formula & symmetry & case & method & remark & b-axis lattice thermal conductivity at room temperature (BTE, r2SCAN) with the atomic mass of one element changed [W/(m·K)] & c-axis lattice thermal conductivity at room temperature from the Boltzmann transport equation in r2SCAN with the atomic mass of one element altered [W/(m·K)] \\
\hline
Bi2MnSe4 & C2/m & temperature: 300, mass of: Bi, mass: 121.8 & Boltzmann equation in r2SCAN+rVV10, with Bi's mass set to 121.8 & without scattering by spins & 1.74 & 0.66 \\